Computed values

crystal  space group  method  result
hafnium ruthenium boride Hf3Ru5B2  P4/mbm  r²SCAN  Drude plasma energy ħΩ_p 3.33 eV; rms Fermi velocity ⟨v_F²⟩^(1/2) 3.10 ×10⁵ m/s; figure of merit ρ0λ 15.3 ×10⁻¹⁶ Ω m²; lowest free-carrier plasma energy 3.05 eV; largest principal value of ωp 3.81 eV; resistivity × MFP along the best axis 11.6 ×10⁻¹⁶ Ω m²
Sr2Ag4GeSb3  P-4m2  r²SCAN+rVV10  Drude plasma energy ħΩ_p 2.79 eV; rms Fermi velocity ⟨v_F²⟩^(1/2) 5.60 ×10⁵ m/s; figure of merit ρ0λ 37.1 ×10⁻¹⁶ Ω m²; lowest free-carrier plasma energy 1.74 eV; largest principal value of ωp 3.19 eV; resistivity × MFP along the best axis 29.0 ×10⁻¹⁶ Ω m²
La-Ag-Al compound La11Ag4Al9  Cmmm  r²SCAN  Drude plasma energy ħΩ_p 2.22 eV; rms Fermi velocity ⟨v_F²⟩^(1/2) 3.00 ×10⁵ m/s; figure of merit ρ0λ 32.1 ×10⁻¹⁶ Ω m²; lowest free-carrier plasma energy 1.63 eV; largest principal value of ωp 2.99 eV; resistivity × MFP along the best axis 18.0 ×10⁻¹⁶ Ω m²
Sc4Ir3Zn  R-3m  r²SCAN  Drude plasma energy ħΩ_p 3.83 eV; rms Fermi velocity ⟨v_F²⟩^(1/2) 5.40 ×10⁵ m/s; figure of merit ρ0λ 19.2 ×10⁻¹⁶ Ω m²; lowest free-carrier plasma energy 3.69 eV; largest principal value of ωp 3.90 eV; resistivity × MFP along the best axis 18.9 ×10⁻¹⁶ Ω m²
Hf-Pd-Pt-Zn compound HfPdPtZn  I-4m2  r²SCAN  Drude plasma energy ħΩ_p 2.30 eV; rms Fermi velocity ⟨v_F²⟩^(1/2) 3.84 ×10⁵ m/s; figure of merit ρ0λ 41.2 ×10⁻¹⁶ Ω m²; lowest free-carrier plasma energy 1.12 eV; largest principal value of ωp 2.70 eV; resistivity × MFP along the best axis 31.0 ×10⁻¹⁶ Ω m²
PdTe2Se4  Cmmm  r²SCAN+rVV10  Drude plasma energy ħΩ_p 4.84 eV; rms Fermi velocity ⟨v_F²⟩^(1/2) 6.89 ×10⁵ m/s; figure of merit ρ0λ 16.3 ×10⁻¹⁶ Ω m²; lowest free-carrier plasma energy 4.51 eV; largest principal value of ωp 5.27 eV; resistivity × MFP along the best axis 14.2 ×10⁻¹⁶ Ω m²
titanium vanadium carbide TiVC  Pnma  r²SCAN  Drude plasma energy ħΩ_p 3.58 eV; rms Fermi velocity ⟨v_F²⟩^(1/2) 3.43 ×10⁵ m/s; figure of merit ρ0λ 13.5 ×10⁻¹⁶ Ω m²; lowest free-carrier plasma energy 2.33 eV; largest principal value of ωp 4.71 eV; resistivity × MFP along the best axis 7.64 ×10⁻¹⁶ Ω m²
La-Rh-Pt-In compound LaRhPtIn  P-6m2  r²SCAN  Drude plasma energy ħΩ_p 3.91 eV; rms Fermi velocity ⟨v_F²⟩^(1/2) 5.01 ×10⁵ m/s; figure of merit ρ0λ 16.7 ×10⁻¹⁶ Ω m²; lowest free-carrier plasma energy 3.23 eV; largest principal value of ωp 4.21 eV; resistivity × MFP along the best axis 14.8 ×10⁻¹⁶ Ω m²
hafnium copper indium nitride Hf4CuInN2  P-6m2  r²SCAN  Drude plasma energy ħΩ_p 3.43 eV; rms Fermi velocity ⟨v_F²⟩^(1/2) 4.35 ×10⁵ m/s; figure of merit ρ0λ 19.8 ×10⁻¹⁶ Ω m²; lowest free-carrier plasma energy 2.21 eV; largest principal value of ωp 3.90 eV; resistivity × MFP along the best axis 15.4 ×10⁻¹⁶ Ω m²
magnesium nickel boride Mg3Ni20B6  Fm-3m  r²SCAN  Drude plasma energy ħΩ_p 2.07 eV; rms Fermi velocity ⟨v_F²⟩^(1/2) 1.91 ×10⁵ m/s; figure of merit ρ0λ 25.1 ×10⁻¹⁶ Ω m²
zirconium silicide ZrSi2  Cmmm  r²SCAN  Drude plasma energy ħΩ_p 3.70 eV; rms Fermi velocity ⟨v_F²⟩^(1/2) 5.63 ×10⁵ m/s; figure of merit ρ0λ 22.1 ×10⁻¹⁶ Ω m²; lowest free-carrier plasma energy 2.77 eV; largest principal value of ωp 4.27 eV; resistivity × MFP along the best axis 17.6 ×10⁻¹⁶ Ω m²
Sc6P2N  P21/c  r²SCAN  Drude plasma energy ħΩ_p 1.55 eV; rms Fermi velocity ⟨v_F²⟩^(1/2) 1.60 ×10⁵ m/s; figure of merit ρ0λ 35.3 ×10⁻¹⁶ Ω m²; lowest free-carrier plasma energy 1.26 eV; largest principal value of ωp 1.89 eV; resistivity × MFP along the best axis 25.6 ×10⁻¹⁶ Ω m²
Ca-Y-Mg-Au compound CaYMg2Au4  R-3m  r²SCAN  Drude plasma energy ħΩ_p 6.01 eV; rms Fermi velocity ⟨v_F²⟩^(1/2) 7.51 ×10⁵ m/s; figure of merit ρ0λ 11.1 ×10⁻¹⁶ Ω m²; lowest free-carrier plasma energy 5.97 eV; largest principal value of ωp 6.03 eV; resistivity × MFP along the best axis 11.1 ×10⁻¹⁶ Ω m²
Gd-Al compound GdAl  Cmcm  r²SCAN  Drude plasma energy ħΩ_p 1.75 eV; rms Fermi velocity ⟨v_F²⟩^(1/2) 2.80 ×10⁵ m/s; figure of merit ρ0λ 49.0 ×10⁻¹⁶ Ω m²; lowest free-carrier plasma energy 1.15 eV; largest principal value of ωp 2.15 eV; resistivity × MFP along the best axis 35.0 ×10⁻¹⁶ Ω m²